DFT results

* Y-V-Zr compound YVZr2 (P3m1, #156): DFT-PBE conventional cell volume 277.4 Å³, number of atoms in the cell 12